Simulation summary

We ran r2SCAN on SrAg5Ga7 (Imm2) and found that its states at the Fermi level is 0.27 per eV per atom.
When tetragonal HfO2(100) deposited on cubic Sc2O3(110) is calculated with r2SCAN+rVV10 with HSE06 band edges, the valence offset (film less substrate) is -0.05 eV and the conduction offset (film less substrate) is 0.57 eV.
When antisite aluminum on the indium sublattice in InAl2As3 (Cc) (in the growth that favours it most) is calculated with r2SCAN+rVV10 with HSE06 band edges, the formation energy with Fermi level in mid gap is 0.07 eV.
When RuPtAl2(100) surface (P2_1) is calculated with r2SCAN, the surface energy is 1.89 J/m².